First-principles data

Q: What does PBEsol give for Zr2PdCu [P4/mmm]?
A: The unit cell volume (Z = 1) is 69.64 Å³.

Q: What does PBEsol give for SrPbZrVO6 [F-43m]?
A: The unit cell volume (40 atoms) is 504.8 Å³.